DFT results

According to r²SCAN, CaPr2Y2Zn3 [P4/mmm] has a heat of formation of -0.3 eV/atom.
According to r²SCAN+rVV10, C4H6O6Zn [P21/c] has a heat of formation of -0.9 eV/atom.
At the r²SCAN+rVV10 level, InCoCa [Pnma] (remark: doubtful: a missing or small moment may come from starting with too little spin, or none) shows a heat of formation of 0.0 eV/atom.
At the vdW-DF3-opt1 level, Al2Ga3InN6 [C222] (remark: doubtful: it includes the strain energy of another functional's geometry) shows a heat of formation of -0.8 eV/atom.
According to PET-OMat-S (machine-learned potential), Gd3Pd3AlGa2 [Amm2] has a heat of formation of -0.9 eV/atom.
According to r²SCAN, AuYbAs [P63/mmc] has a heat of formation of -1.0 eV/atom.
According to r²SCAN, PtCo5 [Cmmm] has a heat of formation of 0.0 eV/atom.
At the r²SCAN level, Ni4GeSi3 [P21/m] shows a heat of formation of -0.4 eV/atom.
According to r²SCAN, In2HgS4 [Fd-3m] has a heat of formation of -0.6 eV/atom.
According to HSE, In2MgO4 [Imma] has a heat of formation of -1.9 eV/atom.
At the r²SCAN level, Pd5NbP [P4/mmm] shows a heat of formation of -0.4 eV/atom.
At the r²SCAN level, CoNi2Cu [R3m] shows a heat of formation of 0.0 eV/atom.